r2SCAN+rVV10 gives Cd2 I7 Tl3 in Pbam, no. 55 a formation energy of -0.72 eV/atom.
HSE06 gives Ag2 F6 Rh1 in P42/mnm, no. 136 a calculated band gap of 0.90 eV.